* Ta3Mo2Os (space group Cmmm): RPBE (remark: −1.75 eV on another face) RPBE-calculated adsorption energy E_ads for CO -1.957 eV